DFT results

Formula; Symmetry; Method; Curie–Weiss temperature [K]
Sr2AlOsO6; Fm-3m, #225; DFT-r2SCAN; -529
Cs2KPd3F12; C2, #5; DFT-r2SCAN; -475